With r2SCAN+U, we obtain for MnRhTeO6 (P-31c) (at 300 K) an ω at 50% κph accumulation (100 nm grains) of 95 cm⁻¹ and an ω at 90% κph accumulation (100 nm grains) of 224 cm⁻¹. With r2SCAN, we obtain for Mn2P2S7 (C2) (absolute temperature 300 K) an ω at 50% κph accumulation (100 nm grains) of 40 cm⁻¹ and an ω at 90% κph accumulation (100 nm grains) of 112 cm⁻¹.